First-principles data

r2SCAN+rVV10 gives K2NiCrSe4 (Fddd) a K 3p orbital occupancy per atom of 6.0, a normalized first moment of the occupied K 3p projected density of states about E_F of -14.01 eV, a Ni 3d orbital occupancy per atom of 8.7, a normalized first moment of the occupied Ni 3d projected density of states about E_F of -2.18 eV, a Cr 3d orbital occupancy per atom of 5.0 and a normalized first moment of the occupied Cr 3d projected density of states about E_F of -2.51 eV.